formula  functional  remark  result
a-Ge–Sb–Te (27 at.% Ge, 37 at.% Sb and 36 at.% Te)  r2SCAN+rVV10  a learned potential made the glass  cv (harmonic, 100 K) 0.179 J g⁻¹ K⁻¹; cv (harmonic, 150 K) 0.201 J g⁻¹ K⁻¹; cv (harmonic, 200 K) 0.211 J g⁻¹ K⁻¹; cv (harmonic, 250 K) 0.216 J g⁻¹ K⁻¹; cv (harmonic, 300 K) 0.219 J g⁻¹ K⁻¹; cv (harmonic, 400 K) 0.222 J g⁻¹ K⁻¹
a-Ge–Sb–Te–Se (25 at.% Ge, 9 at.% Sb, 5 at.% Te and 61 at.% Se)  r2SCAN+rVV10  a learned potential made the glass  cv (harmonic, 500 K) 0.292 J g⁻¹ K⁻¹; cv (harmonic, 600 K) 0.294 J g⁻¹ K⁻¹